Crystal	Space group	Theory	Phonon entropy S_ph(50 K) [J/(mol K)]	Phonon entropy S_ph(100 K) [J/(mol K)]	Phonon entropy S_ph(200 K) [J/(mol K)]	Phonon entropy S_ph(298 K) [J/(mol K)]	Phonon entropy S_ph(600 K) [J/(mol K)]	Phonon entropy S_ph(1000 K) [J/(mol K)]
Ca3NiTiO6	R-3c	r2SCAN+U	10	50	145	227	396	531
hexagonal Sr3FeN3 (strontium iron nitride)	#176	DFT-r2SCAN	16.8	58.1	132.3	187.6	298.2	384.3